Q: What does r2SCAN+rVV10 give for OsC6N4H8Cl4 in P-1?
A: The cell volume V is 277.4 Å³ and the number of formula units Z is 1.

Q: What does DFT (PBEsol) give for Zn4MgS5 in R3m?
A: The cell volume V (hexagonal axes) is 595.2 Å³ and the number of formula units Z is 3.

Task: estimate the DFT (r2SCAN) result for CuOsO4 in Cmmm.
Answer: cell volume V 124.4 Å³ and number of formula units Z 2

Task: estimate the DFT (r2SCAN) result for CePdGa6 in P4/mmm.
Answer: cell volume V (Z = 1) 149.8 Å³

Q: What does PET-OMat-S (machine-learned potential) give for BiSn4Au2Ni6Sb in P1?
A: The cell volume V is 252.1 Å³ and the number of formula units Z is 1.

Q: What does DFT (r2SCAN) give for GaIn6AsP2Sb4 in Cm?
A: The cell volume V (28 atoms) is 849.6 Å³.

Task: estimate the DFT (r2SCAN) result for AuCa2SiI in R3m.
Answer: cell volume V (hexagonal axes) 409.1 Å³ and number of formula units Z 3

Task: estimate the DFT (r2SCAN) result for GaNiCoTi in F-43m.
Answer: cell volume V 199.7 Å³ and number of formula units Z 4

Q: What does r2SCAN+U give for MnP4O11 in P-1?
A: The cell volume V is 835.2 Å³ and the number of atoms in the cell is 64.

Task: estimate the WC result for Zn5MgSe3Te3 in P3m1.
Answer: cell volume V (12 atoms) 320.4 Å³ and volume per atom 26.70 Å³

Task: estimate the DFT (r2SCAN) result for NbTa3N4O4 in Cm.
Answer: cell volume V 324.2 Å³ and number of formula units Z 2

Task: estimate the DFT (r2SCAN) result for Ba3GeSi2O9 in Cm.
Answer: cell volume V (30 atoms) 520.5 Å³ and volume per atom 17.35 Å³

Q: What does DFT (r2SCAN) give for n = 3 Ruddlesden-Popper Ti3Ca4O10?
A: The cell volume V (Z = 4) is 792.9 Å³.

Task: estimate the DFT (r2SCAN) result for Al3Ga2PtSc3 in P-62m.
Answer: cell volume V (9 atoms) 158.6 Å³

Q: What does r2SCAN+rVV10 give for CdLaCsTe3 in Cmcm?
A: The cell volume V is 944.2 Å³ and the number of formula units Z is 4.

Q: What does DFT (PBE) give for WHfO4 in Pc?
A: The cell volume V is 140.3 Å³ and the number of formula units Z is 2.